According to r²SCAN, tetragonal Zr₂PdPtCu₂In₂ in P4̄m2, #115 has a unit cell volume (Z = 1) of 137.4 Å³. According to r²SCAN, orthorhombic Ba₂Ta₂O₇ in Imma, #74 has a unit cell volume of 653.7 Å³ and a number of formula units Z of 4. At the r²SCAN level, K2Pt3Se4 in Fmmm shows a unit cell volume of 950.7 Å³ and a number of formula units Z of 4. At the r²SCAN level, orthorhombic tungsten silicide (WSi₂) in Fddd, #70 shows a unit cell volume of 320.4 Å³, a number of formula units Z of 8 and a volume per atom of 13.35 Å³.